Computed values

## OsSbTe (space group P21/c)
DFT (r2SCAN) results
unit-cell volume (12 atoms): 269.8 Å³

## zinc blende CdSe (space group F-43m)
PET-OMAD-S (machine-learned potential) results
unit-cell volume (8 atoms): 225.2 Å³

## orthorhombic TiIrO4 (space group Cmmm)
vdW-DF-cx results
unit-cell volume: 127.5 Å³
number of formula units Z: 2

## monoclinic NbWS2Se2 (space group Pm)
r²SCAN+D3(BJ) results
unit-cell volume (Z = 1): 119.9 Å³
volume per atom: 19.98 Å³

## rhombohedral Sr4N2ClI (space group R-3m)
DFT (r2SCAN) results
unit-cell volume (hexagonal axes): 602.2 Å³
number of atoms in the cell: 24

## Mg9In (space group P-6m2)
DFT (r2SCAN) results
unit-cell volume: 227.9 Å³
number of atoms in the cell: 10
volume per atom: 22.79 Å³

## tetragonal LuOCl (space group P4/nmm)
DFT (r2SCAN) results
remark: doubtful: it relaxed to a cell whose proportions differ from the given one's by over 8%
unit-cell volume (6 atoms): 104.0 Å³

## Si2GeP4 (space group P21/m)
DFT (PBEsol) results
unit-cell volume: 305.4 Å³
number of formula units Z: 2

## monoclinic K2N2Cl (space group C2/m)
DFT (r2SCAN) results
unit-cell volume (Z = 2): 234.7 Å³

## monoclinic KGaTi2O6 (space group C2/c)
r²SCAN+rVV10 results
unit-cell volume: 1030 Å³
number of atoms in the cell: 80

## Hf2MnOs3 (space group R-3m)
PET-OMat-S (machine-learned potential) results
unit-cell volume (hexagonal axes): 294.0 Å³
number of formula units Z: 3
volume per atom: 16.33 Å³

## orthorhombic TiV2Ru (space group Immm)
DFT (r2SCAN) results
unit-cell volume (8 atoms): 111.3 Å³
volume per atom: 13.91 Å³